Compound, Symmetry, Theory, Mean distance from As to its 4 nearest neighbours [Å], Mean distance from N to its 4 nearest neighbours [Å]
As3Ga4InNSb, #8, r2SCAN, 2.491, 2.134